Calculations on Fe5W(PO4)6 in P1 with r2SCAN+U yield a shear modulus of 44.8 GPa, a modulus of elasticity of 121 GPa, a Poisson ratio (ν) of 0.36, a density ρ of 3.87 g/cm3, a B of 138 GPa and a Ranganathan–Ostoja-Starzewski anisotropy index of 0.84.
Calculations on TaCoGe in Pnma, #62 with r2SCAN yield a shear modulus of 116 GPa and a modulus of elasticity of 299 GPa.